Computed values

Task: estimate the r²SCAN result for Ta2Mo2C3 [#12].
Answer: density 11.74 g/cm³, energy above competing phases 44 meV/atom, cohesive energy 7.55 eV/atom and states at Fermi level 0.40 per eV per atom

Q: What does r2SCAN+rVV10 give for GeSb2Se7 [#2]?
A: The density is 4.96 g/cm³, the energy above competing phases is 85 meV/atom and the cohesive energy is 3.01 eV/atom.